Computed values

| Crystal | Symmetry | Case | Method | Result |
|---|---|---|---|---|
| HfCrAgS₄ | Imma | - | DFT (r2SCAN) | average on-site IFC (Ag) 66 N/m; average on-site IFC (Cr) 159 N/m; average on-site IFC (Hf) 156 N/m; average on-site IFC (S) 142 N/m |
| InSbS | C2/m | at 600 K | r2SCAN+rVV10 | median group speed of heat-carrying modes in the direction of best heat conduction 1.4 km s⁻¹; median lifetime of phonons carrying heat along the best-conducting direction 10 ps |
| VNa₂Cl₅ | C2/m | - | r2SCAN+U+rVV10 | average Bader charge of Na 0.88 e; average Bader charge of V 1.80 e; average Bader charge of Cl -0.71 e |
| LuSbO₄ | I4₁/a | - | r2SCAN+D3(BJ) | computed E_gap 3.08 eV |
| ZrNbMo | Imma | - | DFT (r2SCAN) | K_0 169 GPa |
| tungsten digermanide | Pnma | holes | HSE06 with spin–orbit coupling | Seebeck coefficient α for a doping density of 1e+18/cm³ at 900 K 6 uV/K; Seebeck coefficient α for a doping density of 1e+19/cm³ at 900 K 7 uV/K; Seebeck coefficient α for a doping density of 1e+20/cm³ at 900 K 13 uV/K; Seebeck coefficient α for a doping density of 1e+21/cm³ at 900 K 44 uV/K |
| perovskite strontium tantalum oxynitride | - | - | DFT (r2SCAN) | G 133 GPa; Young's modulus 325 GPa |
| AgZn2InSe4 | R3m | - | r2SCAN+rVV10 | computed direct gap E_g^dir 1.00 eV |